DFT results

[r²SCAN+rVV10] amorphous Si83Zn17 oxide (remark: a learned potential made the glass; the cells have voids; this method failed its lab check; its conductivities tend to be low): Allen-Feldman thermal conductivity at 300 K = 0.815 W/(m K), thermal diffusivity at 300 K = 0.471 mm²/s
[r²SCAN+rVV10] melt-quenched amorphous As40Se43Te17 (remark: a learned potential made the glass; this method failed its lab check; its conductivities tend to be low): Allen-Feldman thermal conductivity at 300 K = 0.135 W/(m K), thermal diffusivity at 300 K = 0.103 mm²/s
[r²SCAN+rVV10] melt-quenched amorphous Ge9Te84S7 (remark: a learned potential made the glass; this method failed its lab check; its conductivities tend to be low): Allen-Feldman thermal conductivity at 300 K = 0.132 W/(m K), thermal diffusivity at 300 K = 0.117 mm²/s
[r²SCAN+rVV10] amorphous Sn65In35 oxide (remark: a learned potential made the glass; this method failed its lab check; its conductivities tend to be low): Allen-Feldman thermal conductivity at 300 K = 0.803 W/(m K), thermal diffusivity at 300 K = 0.326 mm²/s
[r²SCAN+rVV10] melt-quenched amorphous 72HfO2-22.2SiO2-5.8La2O3 (mol%) (remark: a learned potential made the glass; this method failed its lab check; its conductivities tend to be low): Allen-Feldman thermal conductivity at 300 K = 0.723 W/(m K), thermal diffusivity at 300 K = 0.311 mm²/s
[r²SCAN+rVV10] melt-quenched amorphous Si49C23N19H9 (2.643 g/cc) (remark: a learned potential made the glass; this method failed its lab check; its conductivities tend to be low): Allen-Feldman thermal conductivity at 300 K = 1.10 W/(m K), thermal diffusivity at 300 K = 0.551 mm²/s
[r²SCAN+rVV10] melt-quenched amorphous 30.2SiO2-11.7Al2O3-58.1TeO2 (mol%) (remark: a learned potential made the glass; this method failed its lab check; its conductivities tend to be low): Allen-Feldman thermal conductivity at 300 K = 0.533 W/(m K), thermal diffusivity at 300 K = 0.275 mm²/s
[r²SCAN+rVV10] melt-quenched amorphous 50.4Al2O3-24.1SiO2-18BaO-7.5SrO (mol%) (remark: a learned potential made the glass; this method failed its lab check; its conductivities tend to be low): Allen-Feldman thermal conductivity at 300 K = 0.948 W/(m K), thermal diffusivity at 300 K = 0.455 mm²/s